DFT results

formula & space group & method & result \\
\hline
CsKH2Br4 & I422, no. 97 & GGA-PBEsol & volume of the conventional unit cell 494.4 Å³; number of atoms in the cell 16; volume per atom 30.90 Å³ \\
Ca3Sc2O6 & I4/mmm, no. 139 & HSE & volume of the conventional unit cell 303.8 Å³; number of atoms in the cell 22 \\
InBPAs & P3m1, no. 156 & GGA-PBEsol & volume of the conventional unit cell (4 atoms) 76.29 Å³ \\
PtAg2Cu3 & P-6m2, no. 187 & r²SCAN & volume of the conventional unit cell 85.29 Å³; number of formula units Z 1 \\
HfNb2O6 & C222, no. 21 & MACE-MPA-0 (machine-learned potential) & volume of the conventional unit cell 441.4 Å³; number of formula units Z 2 \\
Al8C2S7O & Cm, no. 8 & MACE-MPA-0 (machine-learned potential) & volume of the conventional unit cell (36 atoms) 683.3 Å³ \\
Sn2Si6GeC7 & Imm2, no. 44 & GGA-PBE & volume of the conventional unit cell 420.4 Å³; number of formula units Z 2 \\
bronze-phase titanium dioxide & - & SevenNet-0 (machine-learned potential) & volume of the conventional unit cell 293.3 Å³; number of atoms in the cell 24; volume per atom 12.22 Å³ \\
Ta4AuC2As & P-6m2, no. 187 & PET-MAD-S 1.6 (machine-learned potential) & volume of the conventional unit cell 115.9 Å³; number of atoms in the cell 8 \\
wurtzite zinc oxide & P6_3mc, no. 186 & GGA-PBE & volume of the conventional unit cell (4 atoms) 49.65 Å³ \\
SnSi2CGe2 & Imm2, no. 44 & PET-MAD-S 1.6 (machine-learned potential) & volume of the conventional unit cell (Z = 2) 228.1 Å³ \\
Cu2CdB2O6 & P2_1/c, no. 14 & r2SCAN+U & volume of the conventional unit cell (44 atoms) 483.6 Å³ \\
RbKZn2Sb2 & P-3m1 & LDA & volume of the conventional unit cell 175.6 Å³; number of formula units Z 1 \\
Rb2SiCl6 & Fm-3m & r2SCAN+rVV10 & volume of the conventional unit cell 921.6 Å³; number of atoms in the cell 36; volume per atom 25.60 Å³ \\
Ti3Ge & Pm-3n, no. 223 & r²SCAN & volume of the conventional unit cell (Z = 2) 127.4 Å³; volume per atom 15.93 Å³ \\
rock-salt YSe & Fm-3m & TPSS & volume of the conventional unit cell (8 atoms) 191.0 Å³ \\
In6AlGaTe7S & Cm, no. 8 & MACE-MPA-0 (machine-learned potential) & volume of the conventional unit cell (32 atoms) 1055 Å³; volume per atom 32.97 Å³ \\
Fe2AlCd11 & Cm, no. 8 & GGA-PBEsol & volume of the conventional unit cell (28 atoms) 537.9 Å³ \\
LiBaVS4 & I-4, no. 82 & GGA-PBE & volume of the conventional unit cell 367.2 Å³; number of atoms in the cell 14; volume per atom 26.23 Å³ \\
In2GeSiO7 & Cm, no. 8 & LDA & volume of the conventional unit cell 267.1 Å³; number of atoms in the cell 22; volume per atom 12.14 Å³ \\
strontium scandate (SrSc2O4) & Cmcm, no. 63 & r²SCAN & volume of the conventional unit cell (Z = 4) 352.0 Å³; volume per atom 12.57 Å³ \\
CsFeCrO4 & P63 & r²SCAN & volume of the conventional unit cell 254.4 Å³; number of atoms in the cell 14; volume per atom 18.17 Å³ \\
GeSi2N4 & P2_1/m, no. 11 & GGA-PBEsol & volume of the conventional unit cell 155.1 Å³; number of atoms in the cell 14 \\
Ca2AgCuF8 & P-1 & r2SCAN+U & volume of the conventional unit cell (Z = 1) 159.0 Å³; volume per atom 13.25 Å³ \\
BaDyFe4O7 & P1, no. 1 & r2SCAN+U & volume of the conventional unit cell 180.4 Å³; number of formula units Z 1 \\
GeSi3 & P2/m, no. 10 & GFN1-xTB (tight binding) & volume of the conventional unit cell 180.5 Å³; number of formula units Z 2; volume per atom 22.56 Å³ \\
InBN2 & P-4m2 & r²SCAN & volume of the conventional unit cell (4 atoms) 40.11 Å³ \\
In3Ga2P4Sb & Cm, no. 8 & HSE & volume of the conventional unit cell (20 atoms) 502.0 Å³ \\
Hg5SSe3Te & R3m, no. 160 & r²SCAN & volume of the conventional unit cell (hexagonal axes) 899.0 Å³; number of formula units Z 3; volume per atom 29.97 Å³ \\
Sc30Si19 & P-31m & r²SCAN & volume of the conventional unit cell 958.4 Å³; number of formula units Z 1 \\
rhombohedral perovskite cesium germanium triiodide & - & LDA & volume of the conventional unit cell (hexagonal axes) 591.5 Å³; number of atoms in the cell 15 \\
Nb4TiN5 & Amm2, no. 38 & GGA-PBEsol & volume of the conventional unit cell (Z = 2) 208.4 Å³; volume per atom 10.42 Å³ \\